Sc2BiSb [No. 123] by r2SCAN+rVV10 -> net moment per formula unit 0.00 μB
GaTiS2 [No. 194] by r2SCAN -> net moment per formula unit 0.00 μB
MoSi2-type Hf2Cu [No. 139] by r2SCAN -> net moment per formula unit 0.00 μB